PET-OMAD-S (machine-learned potential) predicts that wurtzite MgTe in P63mc has a conventional cell volume of 133.3 Å³, a number of formula units Z of 2 and a volume per atom of 33.34 Å³.
revPBE+D3(BJ) predicts that AlB2N2Sb in Cm (remark: doubtful: it relaxed to a cell whose proportions differ from the given one's by over 8%) has a volume of the conventional unit cell of 163.2 Å³, a number of formula units Z of 2 and a volume per atom of 13.60 Å³.
DFT-PBEsol gives orthorhombic MgZnHfO4 in Imma, #74 a cell volume (Z = 4) of 324.1 Å³.
DFT-r2SCAN predicts that rhombohedral ordered Cs0.5Rb0.5AuH2 in R-3m, #166 has a volume of the unit cell (hexagonal axes) of 645.4 Å³ and a number of atoms in the cell of 24.
DFT-PBEsol gives HfZr2TiO8 in Amm2 a unit cell volume of 256.7 Å³ and a number of atoms in the cell of 24.
DFT-PBE predicts that tetragonal PtIr3Si4 in P4mm, #99 has a conventional cell volume of 114.2 Å³, a number of formula units Z of 1 and a volume per atom of 14.27 Å³.
DFT-PBEsol gives tetragonal ordered PbHf0.5Ti0.5O3 in P4/mmm, #123 a unit cell volume (10 atoms) of 130.5 Å³.
r²SCANh gives rock-salt strontium monotelluride in Fm-3m, #225 a unit-cell volume of 301.6 Å³ and a number of formula units Z of 4.
SevenNet-l3i5 (machine-learned potential) predicts that hexagonal LiNi2Tl in P6_3/mmc, #194 has a unit cell volume of 120.5 Å³, a number of atoms in the cell of 8 and a volume per atom of 15.06 Å³.
DFT-PBEsol predicts that hexagonal HfPtGe in P6_3mc, #186 has a unit cell volume (Z = 2) of 103.5 Å³.
vdW-DF-C09 gives cubic NbVW2 in Fm-3m, #225 a unit cell volume of 247.7 Å³ and a number of atoms in the cell of 16.
DFT-r2SCAN predicts that YHSe in P-6m2 has a volume of the conventional unit cell (3 atoms) of 50.01 Å³ and a volume per atom of 16.67 Å³.
DFT (LDA) predicts that Li2AgAuSnS4 in I222 has a unit cell volume (Z = 2) of 355.1 Å³ and a volume per atom of 19.73 Å³.
r²SCAN+D4 predicts that 1T-TiS2 in P-3m1 has a unit cell volume of 58.44 Å³ and a number of formula units Z of 1.
DFT-PBEsol predicts that tetragonal RhNiAl2 in P4/mmm, #123 has a unit cell volume (Z = 1) of 50.26 Å³.
HSE06+D3 predicts that rhombohedral SnSe2 (tin(IV) selenide) in R-3m, #166 has a volume of the conventional unit cell (hexagonal axes) of 244.7 Å³ and a number of formula units Z of 3.
DFT-r2SCAN predicts that 2H-zinc(II) sulfide has a unit-cell volume (Z = 2) of 78.20 Å³ and a volume per atom of 19.55 Å³.
HSE03 predicts that orthorhombic Mg2LaPd2 in Fmmm, #69 has a unit-cell volume of 433.6 Å³ and a number of formula units Z of 4.
DFT-PBEsol predicts that Mg2CoCuO6 in R3 (remark: doubtful) has a cell volume (hexagonal axes, Z = 3) of 281.2 Å³.
DFT-PBE predicts that monoclinic Sc2In2AlBN6 in Cm, #8 has a unit-cell volume of 595.2 Å³ and a number of formula units Z of 4.
optB86b-vdW predicts that monoclinic BiGe3Te4 in Pm, #6 has a unit cell volume of 230.5 Å³ and a number of formula units Z of 1.
DFT-r2SCAN gives CeB6 in Pm-3m a volume of the unit cell of 70.28 Å³, a number of formula units Z of 1 and a volume per atom of 10.04 Å³.
DFT-HSE06 predicts that tetragonal Ac4Cu4O4Se3S in I4mm, #107 has a cell volume (32 atoms) of 613.3 Å³.
optB88-vdW gives rock-salt hafnium monocarbide in Fm-3m, #225 a cell volume V (8 atoms) of 100.4 Å³.